Simulation summary

Calculations on SrO (strontium monoxide) (space group P63/mmc) with rigid-ion Morse (force field) yield a lowest zone-center optical phonon frequency (negative if imaginary) of 96.81 1/cm.

Calculations on CaMgPd2O6 (space group Amm2) with PBEsol yield a CBM effective mass of 0.97 m0.

With HSE06, we obtain for KAg3ZrSe2S2 (space group Cmm2) a KAg3ZrSe4–KAg3ZrS4 mixing energy (P-43m endmembers as reference) of -3.55 meV/atom.

Calculations on GdIn2O4 (space group C2/m) with r²SCAN yield an enthalpy of formation of -2.3 eV atom⁻¹.